Task: estimate the r2SCAN+rVV10 result for TlCsCl3 [R-3].
Answer: unit cell volume (hexagonal axes, 30 atoms) 1005 Å³

Task: estimate the r2SCAN result for ZnSbAs [P3m1].
Answer: unit cell volume 64.75 Å³ and number of atoms in the cell 3

Q: What does PET-MAD-S 1.6 (machine-learned potential) give for W3Mo5 [P2/m]?
A: The unit cell volume is 127.1 Å³, the number of atoms in the cell is 8 and the volume per atom is 15.89 Å³.

Q: What does r2SCAN give for ZnBeEu2Si2 [Pmmn]?
A: The unit cell volume (12 atoms) is 250.2 Å³ and the volume per atom is 20.85 Å³.

Q: What does r2SCAN give for NiZrSiAs [P4/nmm]?
A: The unit cell volume (8 atoms) is 124.7 Å³.

Task: estimate the SevenNet-0+D3(BJ) (machine-learned potential) result for cubic ZrO2.
Answer: unit cell volume 134.2 Å³ and number of formula units Z 4

Q: What does r2SCAN give for NiZnSb [F-43m]?
A: The unit cell volume is 203.5 Å³, the number of formula units Z is 4 and the volume per atom is 16.96 Å³.

Task: estimate the MACE-MPA-0 (machine-learned potential) result for L10 NiCo [P4/mmm].
Answer: unit cell volume 21.92 Å³ and number of atoms in the cell 2

Q: What does PBEsol give for CsCl-type AgSc?
A: The unit cell volume is 38.65 Å³ and the number of atoms in the cell is 2.

Task: estimate the OFR2 result for Pb2AsI [R-3m].
Answer: unit cell volume (hexagonal axes, 12 atoms) 385.0 Å³

Q: What does MACE-MPA-0+D3(BJ) (machine-learned potential) give for BaPtO3 [C2/m]?
A: The unit cell volume (Z = 4) is 311.3 Å³.

Q: What does MACE-MPA-0 (machine-learned potential) give for Bi2LaO4Cl [P4/mmm]?
A: The unit cell volume (Z = 1) is 148.0 Å³.

Q: What does r2SCAN give for AlRuVTi [F-43m]?
A: The unit cell volume (Z = 4) is 231.7 Å³ and the volume per atom is 14.48 Å³.

Task: estimate the PBEsol result for FeZr6Hf25C32 [Pm-3m].
Answer: unit cell volume (64 atoms) 781.4 Å³ and volume per atom 12.21 Å³

Task: estimate the r2SCAN+U result for TiFe2Bi2PbO9 [Cmm2].
Answer: unit cell volume 402.0 Å³, number of formula units Z 2 and volume per atom 13.40 Å³

Task: estimate the rVV10 result for 1T-SnSe2 [P-3m1] (remark: doubtful: it relaxed to a cell whose proportions differ from the given one's by over 8%).
Answer: unit cell volume (Z = 1) 81.08 Å³